Simulation summary

Calculations on triclinic C₁₀H₁₆O₅ in P1̄, #2 with r2SCAN+rVV10 shifted to the HSE06 gap yield a long-wavelength refractive index of 1.59, a high-frequency dielectric constant of 2.52, an index of refraction n for 589 nm light of 1.60, an optical anisotropy Δn in the long-wavelength limit of 0.069, a 589 nm birefringence of 0.072 and a ν_d of 66.
With r2SCAN shifted to the HSE06 gap, we obtain for tetragonal LiSi₂B in P4₂/nmc, #137 a long-wavelength refractive index of 3.74, a high-frequency dielectric constant of 14.0, an index of refraction n for 589 nm light of 4.63, an optical anisotropy Δn in the long-wavelength limit of 0.260, a 589 nm birefringence of 0.488 and an E_onset (direct absorption, α = 1/μm) of 2.12 eV.
Calculations on C13H11N3OS in P-1 with r2SCAN+rVV10 shifted to the HSE06 gap yield a long-wavelength refractive index of 1.82, a high-frequency dielectric constant of 3.32, an index of refraction n for 589 nm light of 1.89, an optical anisotropy Δn in the long-wavelength limit of 0.279, a 589 nm birefringence of 0.341 and a ν_d of 16.
With r2SCAN+rVV10 shifted to the HSE06 gap, we obtain for triclinic CdAlBr₄ in P1̄, #2 a long-wavelength refractive index of 1.94, a high-frequency dielectric constant of 3.75, an index of refraction n for 589 nm light of 2.01, an optical anisotropy Δn in the long-wavelength limit of 0.109, a 589 nm birefringence of 0.160 and a ν_d of 17.
Calculations on monoclinic Cd₂P₆O₁₇ in P2₁/c, #14 with r2SCAN shifted to the HSE06 gap yield a long-wavelength refractive index of 1.56, a high-frequency dielectric constant of 2.43, an index of refraction n for 589 nm light of 1.57, an optical anisotropy Δn in the long-wavelength limit of 0.022, a 589 nm birefringence of 0.022 and a ν_d of 77.
Calculations on monoclinic K₃Tb₂DySe₆ in C2/m, #12 with r2SCAN+rVV10 shifted to the HSE06 gap yield a long-wavelength refractive index of 2.28, a high-frequency dielectric constant of 5.21, an index of refraction n for 589 nm light of 2.43, an optical anisotropy Δn in the long-wavelength limit of 0.127, a 589 nm birefringence of 0.175 and a ν_d of 11.
Calculations on Ca3MgTe4 in Cmmm with r2SCAN+rVV10 shifted to the HSE06 gap yield a long-wavelength refractive index of 2.50, a high-frequency dielectric constant of 6.25, an index of refraction n for 589 nm light of 2.69, an optical anisotropy Δn in the long-wavelength limit of 0.006, a 589 nm birefringence of 0.012 and an E_onset (direct absorption, α = 1/μm) of 2.88 eV.
With r2SCAN shifted to the HSE06 gap, we obtain for rhombohedral Dy₆TeO₁₂ in R3̄, #148 a long-wavelength refractive index of 1.92, a high-frequency dielectric constant of 3.70, an index of refraction n for 589 nm light of 1.95, an optical anisotropy Δn in the long-wavelength limit of 0.021, a 589 nm birefringence of 0.021 and a ν_d of 46.
With r2SCAN shifted to the HSE06 gap, we obtain for monoclinic Sr₃Ga₁₀GeO₂₀ in C2/m, #12 a long-wavelength refractive index of 1.77, a high-frequency dielectric constant of 3.15, an index of refraction n for 589 nm light of 1.80, an optical anisotropy Δn in the long-wavelength limit of 0.030, a 589 nm birefringence of 0.031 and a ν_d of 44.
Calculations on orthorhombic LaV₃O₉ in C222₁, #20 with r2SCAN shifted to the HSE06 gap yield a long-wavelength refractive index of 1.98, a high-frequency dielectric constant of 3.91, an index of refraction n for 589 nm light of 2.04, an optical anisotropy Δn in the long-wavelength limit of 0.114, a 589 nm birefringence of 0.123 and a ν_d of 21.
With r2SCAN shifted to the HSE06 gap, we obtain for trigonal La₆Ge₂RuS₁₄ in P3, #143 a long-wavelength refractive index of 2.57, a high-frequency dielectric constant of 6.62, an index of refraction n for 589 nm light of 2.77, an optical anisotropy Δn in the long-wavelength limit of 0.056, a 589 nm birefringence of 0.093 and an E_onset (direct absorption, α = 1/μm) of 2.25 eV.
Calculations on MgV2O4 in Cm with r2SCAN+U shifted to the HSE06 gap yield a long-wavelength refractive index of 2.07, a high-frequency dielectric constant of 4.30, an index of refraction n for 589 nm light of 2.16, an optical anisotropy Δn in the long-wavelength limit of 0.109, a 589 nm birefringence of 0.157 and a ν_d of 13.
With r2SCAN+rVV10 shifted to the HSE06 gap, we obtain for monoclinic Cu₃(SeO₃)₂Br₂ in C2/m, #12 a long-wavelength refractive index of 2.12, a high-frequency dielectric constant of 4.48, an index of refraction n for 589 nm light of 2.26, an optical anisotropy Δn in the long-wavelength limit of 0.406, a 589 nm birefringence of 0.557 and a ν_d of 7.7.
With r2SCAN shifted to the HSE06 gap, we obtain for orthorhombic CsEr₂Cu₃Se₅ in Cmcm, #63 a long-wavelength refractive index of 2.70, a high-frequency dielectric constant of 7.27, an index of refraction n for 589 nm light of 3.03, an optical anisotropy Δn in the long-wavelength limit of 0.111, a 589 nm birefringence of 0.184 and an E_onset (direct absorption, α = 1/μm) of 2.42 eV.
With r2SCAN+rVV10 shifted to the HSE06 gap, we obtain for K3PrY2Te6 in C2/m a long-wavelength refractive index of 2.48, a high-frequency dielectric constant of 6.16, an index of refraction n for 589 nm light of 2.78, an optical anisotropy Δn in the long-wavelength limit of 0.169, a 589 nm birefringence of 0.305 and an E_onset (direct absorption, α = 1/μm) of 2.80 eV.
With r2SCAN+rVV10 shifted to the HSE06 gap, we obtain for orthorhombic NaB₃H₈ in Pmn2₁, #31 a long-wavelength refractive index of 1.67, a high-frequency dielectric constant of 2.78, an index of refraction n for 589 nm light of 1.69, an optical anisotropy Δn in the long-wavelength limit of 0.074, a 589 nm birefringence of 0.080 and a ν_d of 47.
With r2SCAN shifted to the HSE06 gap, we obtain for rhombohedral Mg₃CrTa₃N₈ in R3̄m, #166 a long-wavelength refractive index of 2.97, a high-frequency dielectric constant of 8.82, an index of refraction n for 589 nm light of 3.27, an optical anisotropy Δn in the long-wavelength limit of 0.589, a 589 nm birefringence of 0.743 and an E_onset (direct absorption, α = 1/μm) of 1.51 eV.
Calculations on cubic Ag₂MgNiF₆ in Fm3̄m, #225 with r2SCAN+U shifted to the HSE06 gap yield a long-wavelength refractive index of 1.62, a high-frequency dielectric constant of 2.62, an index of refraction n for 589 nm light of 1.64, a ν_d of 51, an E_onset (direct absorption, α = 1/μm) of 4.60 eV and a calculated absorption onset relative to the band gap of 0.92 eV.
Calculations on monoclinic Cs₂CdZn₂O₄ in C2/m, #12 with r2SCAN shifted to the HSE06 gap yield a long-wavelength refractive index of 1.95, a high-frequency dielectric constant of 3.79, an index of refraction n for 589 nm light of 2.01, an optical anisotropy Δn in the long-wavelength limit of 0.067, a 589 nm birefringence of 0.077 and a ν_d of 20.
Calculations on rhombohedral Na₄Tb₃PuS₈ in R3̄m, #166 with r2SCAN shifted to the HSE06 gap yield a long-wavelength refractive index of 2.14, a high-frequency dielectric constant of 4.56, an index of refraction n for 589 nm light of 2.22, an optical anisotropy Δn in the long-wavelength limit of 0.140, a 589 nm birefringence of 0.176 and an E_onset (direct absorption, α = 1/μm) of 2.95 eV.
With r2SCAN+U shifted to the HSE06 gap, we obtain for orthorhombic CsCeCrO₄ in Imma, #74 a long-wavelength refractive index of 2.12, a high-frequency dielectric constant of 4.48, an index of refraction n for 589 nm light of 2.22, an optical anisotropy Δn in the long-wavelength limit of 0.116, a 589 nm birefringence of 0.159 and an E_onset (direct absorption, α = 1/μm) of 2.65 eV.
With r2SCAN shifted to the HSE06 gap+SOC, we obtain for rhombohedral TlBi(SO₄)₂ in R3̄, #148 a long-wavelength refractive index of 1.85, a high-frequency dielectric constant of 3.43, an index of refraction n for 589 nm light of 1.89, an optical anisotropy Δn in the long-wavelength limit of 0.016, a 589 nm birefringence of 0.017 and a ν_d of 27.
Calculations on trigonal TiP₂H₈Br₆ in P3̄m1, #164 with r2SCAN+rVV10 shifted to the HSE06 gap yield a long-wavelength refractive index of 2.07, a high-frequency dielectric constant of 4.28, an index of refraction n for 589 nm light of 2.24, an optical anisotropy Δn in the long-wavelength limit of 0.023, a 589 nm birefringence of 0.018 and a ν_d of 5.9.
With r2SCAN+rVV10 shifted to the HSE06 gap, we obtain for monoclinic AsOCl in P2₁/c, #14 a long-wavelength refractive index of 1.95, a high-frequency dielectric constant of 3.80, an index of refraction n for 589 nm light of 2.02, an optical anisotropy Δn in the long-wavelength limit of 0.411, a 589 nm birefringence of 0.506 and a ν_d of 17.